## O₄Y₂Zn (space group C2/m), Zn vacancy, optimal growth conditions for forming the defect
r²SCAN with HSE06 band edges results
E_form (EF at midgap): 0.94 eV

## Hf3ZrS5Se3 (space group P3m1)
PET-OMAD-S+D3(BJ) (machine-learned potential) results
lowest ω_opt(Γ) (< 0 if imaginary): 23.17 cm^-1

## C12H17NS2 (space group P21)
r²SCAN+rVV10 results
energy above the convex hull: 135 meV per atom
cohesive energy per atom: 4.54 eV per atom
crystal density: 1.38 g/cm³

## InNi₃Se₂Sn (space group R-3m)
r²SCAN+rVV10 results
crystal density: 8.02 g/cm³
decomposition energy ΔEd (compound minus competing phases): 44 meV per atom
cohesive energy per atom: 4.10 eV per atom
DOS(EF): 0.47 per eV per atom

## Ag₂BaO₂ (space group I4₁/amd), C substitutional on O, atomic chemical potentials pinned by the products of host decomposition
r²SCAN with HSE06 band edges results
E_form (EF at midgap): 10.26 eV

## Al₂C₄Hf₅Nb (space group P3m1), neutral C self-interstitial, 36-atom supercell
PBEsol results
DOS within ~0.4 eV of EF: 0.284 states/eV per atom

## Nb3Cr3N (space group Fd-3m), (110) surface, ending in Cr over Nb2Cr3N
r2SCAN results
E_vac − EF: 3.59 eV

## C₁₂H₈Br₂CuN₂O₅ (space group P-1)
r²SCAN+rVV10 results
energy above the convex hull: 265 meV per atom
cohesive energy per atom: 5.06 eV per atom
crystal density: 2.41 g/cm³

## Ag3TaTe4 (space group P-43m), at 300 K
r²SCAN+rVV10 results
median MFP of heat-carrying phonons: 88 nm
median heat-carrier speed: 1.1 km/s
median lifetime of heat-carrying phonons: 66 ps

## ordered W₀.₇₅Mo₀.₂₅(110) (space group Fm-3m)
r2SCAN results
surface energy σ: 3.41 J/m²

## film of TaSi₂(0001) on CaO(100)
r²SCAN+rVV10 results
remark: this method failed a lab check: work of separation
work of separation (WoS): 1.05 J/m²

## As₂CoIrZr₂ (space group Pm)
r2SCAN results
electron DOS effective mass: 2.6 m_e
NC (300 K): 1e+20 per cm³
energy separation to the next conduction band: 0.23 eV
hole effective mass: 0.95 m_e
hole DOS mass mdh: 1.5 m_e
valence-band effective DOS at 300 K: 4.8e+19 per cm³

## N₆Re₃Zr (space group P6₃/mcm), neutral N vacancy
r2SCAN results
change in net magnetic moment per vacancy: 0.00 μB

## O₂SbSc₂ (space group I4/mmm), Ge substitutional on Sb, 1 in every 5 substituted
LDA results
remark: doubtful: it includes the strain energy of another functional's geometry
energy of substitution: 0.88 eV

## As₂La₆PtS₃ (space group C2/m)
r²SCAN+rVV10 results
plasma frequency: 2.17 eV
root-mean-square Fermi velocity: 2.87 ×10⁵ m/s
resistivity–mean free path product (ρλ): 33.6 ×10⁻¹⁶ Ω m²
ħω_p,min: 1.61 eV
largest principal plasma frequency: 2.59 eV
ρλ product along the best axis: 25.6 ×10⁻¹⁶ Ω m²

## AgLaSSe₂Sr (space group Cmcm), mobile holes (h⁺)
HSE06 + SOC results
900 K Seebeck coefficient when doped to 1e+18 carriers per cubic centimeter: 702 μV/K
900 K Seebeck coefficient when doped to 1e+19 carriers per cubic centimeter: 504 μV/K
900 K Seebeck coefficient when doped to 1e+20 carriers per cubic centimeter: 310 μV/K
900 K Seebeck coefficient when doped to 1e+21 carriers per cubic centimeter: 146 μV/K